ZrSi2-type hafnium disilicide by r²SCAN+SOC => unit cell volume 193.9 Å³, number of formula units Z 4
Ag₂SiSe₃ (P2₁/c, no. 14) by DFT (PBEsol) => unit cell volume 558.0 Å³, number of atoms in the cell 24